Formula	Space group	Functional	Remark	Result
B1 YS	-	PBEsol	-	volume of the conventional unit cell (8 atoms) 162.7 Å³
Hf2NbSiO8	Cmm2	PBE	-	volume of the conventional unit cell 270.3 Å³; number of formula units Z 2; volume per atom 11.26 Å³
Sr2TiMoO6	I4/m	PBE	-	cell volume 250.6 Å³; number of atoms in the cell 20; volume per atom 12.53 Å³
SrPd5	P6/mmm	vdW-DF-cx	-	unit cell volume 109.1 Å³; number of formula units Z 1
C8H20AuClN4O2	C2/c	r2SCAN+rVV10	-	volume of the conventional unit cell 1269 Å³; number of atoms in the cell 144
Ru3Si	Pmma	r2SCAN	-	volume of the unit cell (Z = 4) 208.0 Å³; volume per atom 13.00 Å³
SnHf3CGe3	P3m1	HSE06	-	cell volume V (8 atoms) 198.8 Å³
PdCo8	I4/mmm	HSE06	doubtful: it relaxed to a cell whose proportions differ from the given one's by over 8%	cell volume V 221.6 Å³; number of atoms in the cell 18; volume per atom 12.31 Å³
Ca2SnSiO6	C2/m	B3LYP	-	unit cell volume (20 atoms) 220.5 Å³; volume per atom 11.03 Å³
YAlO3	Imma	PBEsol	-	unit cell volume 202.8 Å³; number of formula units Z 4
BaZrTi5O3N5	I4/mmm	r2SCAN	-	volume of the unit cell (60 atoms) 695.4 Å³
Sr4Cd2BiSb3	Cm	MACE-MPA-0 (machine-learned potential)	-	unit cell volume (20 atoms) 683.1 Å³